{"formula": "spinel CdS4Y2", "xc": "DFT (r2SCAN)", "magnetic moment [μB per atom]": 0.00}
{"formula": "Ba3Al2O5Cl2", "sg": "I4/mmm", "xc": "DD-r²SCANH with spin-orbit coupling", "calculated band gap [eV]": 6.02}